Calculated properties

PBE predicts that Ge5C3 (P-43m) has a conventional cell volume (8 atoms) of 119.7 Å³.
LDA gives half-Heusler VCoGe a conventional cell volume (12 atoms) of 157.8 Å³.
r2SCAN predicts that monoclinic LuYAl2O6 (P2_1/m, #11) has a conventional cell volume of 201.0 Å³, a number of atoms in the cell of 20 and a volume per atom of 10.05 Å³.
PET-MAD-S 1.6 (machine-learned potential) predicts that orthorhombic PbCd2S3 (Imm2, #44) has a conventional cell volume of 340.0 Å³ and a number of atoms in the cell of 12.
r2SCAN gives orthorhombic Sc4Pt7Si2 (Pbam, #55) a conventional cell volume of 422.0 Å³ and a number of formula units Z of 2.
PBE predicts that orthorhombic Cs2MgSn3Se8 (P2_12_12_1, #19) has a conventional cell volume (56 atoms) of 2098 Å³.
r²SCAN+rVV10 gives triclinic Pb2V2O7 (P-1, #2) a conventional cell volume of 299.4 Å³, a number of atoms in the cell of 22 and a volume per atom of 13.61 Å³.
r2SCAN predicts that KNb13O33 (P1) has a conventional cell volume of 643.4 Å³ and a number of formula units Z of 1.
PBEsol predicts that α-AlF3 (R-3c) has a conventional cell volume (hexagonal axes, 24 atoms) of 265.2 Å³ and a volume per atom of 11.05 Å³.
r2SCAN predicts that orthorhombic HfZr2Pt4Ge4 (Immm, #71) has a conventional cell volume of 377.2 Å³ and a number of atoms in the cell of 22.
r2SCAN gives tetragonal Ni5Ir4 (I4/mmm, #139) a conventional cell volume (18 atoms) of 221.9 Å³.
MS2 predicts that Y5Si3 (P63/mcm) has a conventional cell volume of 391.7 Å³ and a number of atoms in the cell of 16.
r2SCAN gives tetragonal LaIr2Si2 (P4/nmm, #129) a conventional cell volume of 176.0 Å³, a number of atoms in the cell of 10 and a volume per atom of 17.60 Å³.
r2SCAN gives CoPtB2 (Amm2) a conventional cell volume (8 atoms) of 73.67 Å³.
AM05 predicts that tetragonal ZrNi2In5 (I4/mmm, #139) has a conventional cell volume of 292.3 Å³ and a number of atoms in the cell of 16.
r²SCAN+rVV10 gives hexagonal CaAgSb (P6_3mc, #186) a conventional cell volume (6 atoms) of 147.3 Å³.
RPBE+D3 predicts that hexagonal Cu2TeSe (P-6m2, #187) has a conventional cell volume of 75.26 Å³, a number of formula units Z of 1 and a volume per atom of 18.81 Å³.
GFN1-xTB (tight binding) predicts that monoclinic Ga2AlBP4 (Pm, #6) has a conventional cell volume of 155.7 Å³ and a number of formula units Z of 1.
PET-OMat-S (machine-learned potential) predicts that cubic Cu3RhAl4 (Im-3m, #229) has a conventional cell volume (16 atoms) of 213.1 Å³.
mBEEF gives IrAg7 (Fm-3m) a conventional cell volume (32 atoms) of 534.1 Å³ and a volume per atom of 16.69 Å³.
r2SCAN predicts that cubic Pb2MgTeO6 has a conventional cell volume of 509.2 Å³, a number of formula units Z of 4 and a volume per atom of 12.73 Å³.
r2SCAN gives orthorhombic Y3ScAg6 (Amm2, #38) a conventional cell volume of 431.2 Å³, a number of formula units Z of 2 and a volume per atom of 21.56 Å³.
r2SCAN gives Zr2SiN4 (Cmmm) a conventional cell volume of 332.4 Å³ and a number of formula units Z of 4.
PBE gives hexagonal Ti3V2Si3 (P6_3/mcm, #193) a conventional cell volume (Z = 2) of 230.6 Å³.
PBEsol gives SnSi5 (P21/m) a conventional cell volume (Z = 2) of 265.6 Å³.
HSE06 gives BeAg2SnS4 (I-4) a conventional cell volume of 341.0 Å³, a number of formula units Z of 2 and a volume per atom of 21.31 Å³.
r2SCAN predicts that rhombohedral NaCoPt2O6 (R3, #146) has a conventional cell volume (hexagonal axes, 30 atoms) of 396.6 Å³.
MS-PBEl predicts that monoclinic K2Cd2OSe2 (C2/m, #12) has a conventional cell volume of 377.7 Å³ and a number of atoms in the cell of 14.
r²SCAN+SOC predicts that tetragonal Sc2ZrPd (P4/mmm, #123) has a conventional cell volume of 82.97 Å³, a number of atoms in the cell of 4 and a volume per atom of 20.74 Å³.
CHGNet 0.3.0 (machine-learned potential) gives Ba2Ti2Co2As4O (I4/mmm) a conventional cell volume (Z = 2) of 444.8 Å³.
rev-vdW-DF2 predicts that SbAs9Cl26 (P-1) has a conventional cell volume (Z = 2) of 2087 Å³ and a volume per atom of 28.99 Å³.
PBE gives orthorhombic YAlGe (Cmcm, #63) a conventional cell volume of 246.1 Å³, a number of atoms in the cell of 12 and a volume per atom of 20.51 Å³.